Computed values

crystal & symmetry & case & method & result \\
\hline
CmP5 & P21/m & - & r2SCAN meta-GGA & size of the spin moment μ$_S$ per curium atom with spin-orbit interaction included 6.65 μ_B \\
As2 Pd3 Y1 & C2/m & - & r2SCAN meta-GGA & volume per atom 17.8 Å³ per atom \\
Au2 Cd2 La1 & I4/mmm & on the lattice of LaAu2Zn2 & MACE-MPA-0 (machine-learned potential) & single-crystal elastic constant C11 128.1 GPa; single-crystal elastic constant C12 140.4 GPa; single-crystal elastic constant C13 141.2 GPa; single-crystal elastic constant C33 202.8 GPa; single-crystal elastic constant C44 31.12 GPa \\
Bi1 Ge1 Te3 & R-3 & - & QSGW & calculated band gap 1.07 eV \\